Computed values

| formula | symmetry | functional | hydrostatic pressure coefficient of the energy gap [meV/GPa] | theoretical bandgap volume deformation potential α_V [eV] | theoretical logarithmic volume derivative of the minimum direct bandgap [eV] | K [GPa] |
|---|---|---|---|---|---|---|
| LaO4Y | Cm | r2SCAN | 19.8 | -2.78 | -3.12 | 140 |